First-principles data

Within r²SCAN+U, triclinic BaTi6O12 (space group P-1) is found to have a bulk over shear modulus of 3.63, a longitudinal sound speed of 6.20 km/s, a transverse sound speed of 2.79 km/s, a mean sound speed of 3.14 km/s, a Debye temperature of 407 K and a minimum lattice thermal conductivity of 1.2 W/(m K).
Sr2Pt4Zn3Si (space group P-4m2) was studied in r²SCAN (remark: metallic, and in good metals electrons carry most of the heat), where its bulk over shear modulus equals 4.10, its longitudinal sound speed equals 3.70 km/s, its transverse sound speed equals 1.59 km/s, its mean sound speed equals 1.80 km/s, its Debye temperature equals 200 K and its minimum lattice thermal conductivity equals 0.53 W/(m K).